{"formula": "CoIn2", "sg": "Fddd", "xc": "DFT (r2SCAN)", "unit cell volume (48 atoms) [Å³]": 887.0}
{"formula": "Cd3Zn3S4Se2", "sg": "C2", "xc": "Stillinger-Weber (force field)", "unit cell volume (24 atoms) [Å³]": 556.6}